Simulation summary

Within r2SCAN, PbBiSbTe4 (R3m) is found to have a cell volume V (hexagonal axes) of 734.0 Å³ and a number of formula units Z of 3.
Cu3PSe4 (I-42m) was studied in vdW-DF3-opt1, where its unit-cell volume (16 atoms) equals 324.4 Å³ and its volume per atom equals 20.27 Å³.
La4Bi2Te (I4/mmm) was studied in r2SCAN, where its conventional cell volume (28 atoms) equals 985.0 Å³ and its volume per atom equals 35.18 Å³.
Within optB86b-vdW, ScOCl (Pmmn) is found to have a unit cell volume of 111.2 Å³ and a number of atoms in the cell of 6.
Within PET-MAD-S 1.6+D3(BJ) (machine-learned potential), Mg8S6TeSe (I-42m) is found to have a conventional cell volume of 765.8 Å³ and a number of formula units Z of 2.
Within HSE06+D3, SiH4 (I-43m) (remark: doubtful: two programs disagree under rev-vdW-DF2) is found to have a cell volume V of 140.8 Å³ and a number of formula units Z of 2.
In2AlNSb2 (P3m1) was studied in PBEsol, where its unit cell volume (Z = 1) equals 153.6 Å³.
K5US5 (C2/m) was studied in r²SCAN+rVV10, where its volume of the conventional unit cell (22 atoms) equals 673.4 Å³.
Within r2SCAN, Ca2Cu4GaSn3 (P-4m2) is found to have a conventional cell volume of 200.1 Å³ and a number of formula units Z of 1.
Within HSE06, KAs4O6I (P6/mmm) is found to have a cell volume of 229.9 Å³ and a number of atoms in the cell of 12.
Cd4S3Se (P3m1) was studied in LDA, where its unit cell volume equals 201.3 Å³ and its number of formula units Z equals 1.
InGaAl3Sb5 (Imm2) was studied in PET-OMat-S (machine-learned potential), where its unit-cell volume equals 627.3 Å³, its number of atoms in the cell equals 20 and its volume per atom equals 31.36 Å³.